At the r2SCAN level, V [P63/mmc] shows an interband ε2 (0.5 eV) of 68, an interband ε2 (0.75 eV) of 58, an interband ε2 (1 eV) of 62, an interband ε2 (1.25 eV) of 58, an interband ε2 (1.5 eV) of 54 and an interband ε2 (2 eV) of 37. According to r2SCAN with HSE06 band edges, the point defect Li_Sr in orthorhombic Sr₂ZrO₄ [Pbam] has a transition level above valence band (0/-1) of 1.04 eV and a transition level below conduction band (0/-1) of 4.07 eV.